triclinic La₆CrGe₂Se₁₄ (space group P1) by r²SCAN+rVV10 → hole effective density of states (Nv) at room temperature 2.1e+20 cm^-3, ΔE to next VB (same spin) 0.93 eV, ΔE to VB top of opposite spin 1.09 eV
Cs2VBr4Cl2 (space group Fmmm) by r²SCAN+U+rVV10 → hole effective density of states (Nv) at room temperature 9.8e+19 cm^-3, ΔE to next VB (same spin) 0.21 eV, ΔE to VB top of opposite spin 0.00 eV
rhombohedral Cs₃Y₃PuO₈ (space group R3̄m) by DFT (r2SCAN) → hole effective density of states (Nv) at room temperature 3.3e+20 cm^-3, ΔE to next VB (same spin) 0.01 eV, ΔE to VB top of opposite spin 1.74 eV
monoclinic Rb₂TlUCl₈ (space group P2/m) by r²SCAN+U → hole effective density of states (Nv) at room temperature 2.1e+20 cm^-3, ΔE to next VB (same spin) 0.57 eV, ΔE to VB top of opposite spin 0.00 eV
triclinic BaBeNpN₃ (space group P1̄) by DFT (r2SCAN) → hole effective density of states (Nv) at room temperature 4.5e+20 cm^-3, ΔE to next VB (same spin) 0.00 eV, ΔE to VB top of opposite spin 1.01 eV
tetragonal LiZnPdF₆ (space group P4₂nm) by DFT (r2SCAN) → hole effective density of states (Nv) at room temperature 3.3e+21 cm^-3, ΔE to next VB (same spin) 0.00 eV, ΔE to VB top of opposite spin 1.05 eV
monoclinic In₂UBr₂Cl₄ (space group C2/m) by r²SCAN+U → hole effective density of states (Nv) at room temperature 3.1e+20 cm^-3, ΔE to next VB (same spin) 0.01 eV, ΔE to VB top of opposite spin 0.27 eV
trigonal AgMnVCl₆ (space group P3̄1c) by r²SCAN+U → hole effective density of states (Nv) at room temperature 4.8e+19 cm^-3, ΔE to next VB (same spin) 0.00 eV, ΔE to VB top of opposite spin 0.51 eV
SrCa2CuF8 (space group P-1) by DFT (r2SCAN) → hole effective density of states (Nv) at room temperature 6.8e+20 cm^-3, ΔE to next VB (same spin) 0.38 eV, ΔE to VB top of opposite spin 0.33 eV
rhombohedral MnCr₂TiO₆ (space group R3) by r²SCAN+U → hole effective density of states (Nv) at room temperature 3.2e+20 cm^-3, ΔE to next VB (same spin) 0.16 eV, ΔE to VB top of opposite spin 0.50 eV
Mn3Si2Te6 (space group P-31c) by r²SCAN+rVV10 → hole effective density of states (Nv) at room temperature 1.1e+19 cm^-3, ΔE to next VB (same spin) 0.00 eV, ΔE to VB top of opposite spin 0.59 eV
monoclinic Rb₃UPu₂Te₆ (space group C2/m) by r²SCAN+rVV10 → hole effective density of states (Nv) at room temperature 1.2e+20 cm^-3, ΔE to next VB (same spin) 0.03 eV, ΔE to VB top of opposite spin 1.23 eV
hexagonal CePuCl₆ (space group P6̄) by r²SCAN+U → hole effective density of states (Nv) at room temperature 1.2e+21 cm^-3, ΔE to next VB (same spin) 0.10 eV, ΔE to VB top of opposite spin 1.75 eV